Task: estimate the r2SCAN result for Ta2W4C3N3 (Cm).
Answer: volume 10.6 Å³ per atom